Compound  Space group  Functional  Result
Hf4ON(1 1 1)  P2/m  r2SCAN+rVV10  surface energy γ 2.23 J m-2
nickel platinum oxide (Ni3PtO)  Pm-3m  DFT (r2SCAN)  CIE L* 80; color coordinate a* 2; CIELAB b* 7; CIE 1976 a,b chroma 8
InSbS  Cm  HSE06 + SOC  600 K conductivity-to-relaxation-time ratio (undoped) 4.1e-05 ×10¹⁸ per Ω m s; 900 K conductivity-to-relaxation-time ratio (undoped) 0.0039 ×10¹⁸ per Ω m s
cesium manganese titanium telluride (Cs2MnTiTe4)  Fddd  r2SCAN+rVV10 shifted to the HSE06 gap  n(0) 2.41; high-frequency relative permittivity 5.80; RI at 589 nm 2.92; static electronic birefringence 0.168; double refraction for 589 nm light 0.662; energy at which direct absorption first reaches 1 per micrometre 1.90 eV